Calculated properties

r²SCAN gives palladium diselenide (PdSe₂) (space group C2/c, No. 15) a unit cell volume (Z = 4) of 251.6 Å³.